Simulation summary

K3NaAg2Te3 in #38 by r²SCAN+D4 -> hole conductivity effective mass (directional harmonic mean) 0.281 m_e